With r²SCAN+U, we obtain for InGaF₆ (indium gallium fluoride) in R3̄ a cell volume V (hexagonal axes) of 311.5 Å³ and a number of formula units Z of 3.
Calculations on NdCo₂As₂ (neodymium cobalt arsenide) in I4/mmm with PET-OMat-S (machine-learned potential) yield a unit cell volume of 167.7 Å³ and a number of atoms in the cell of 10.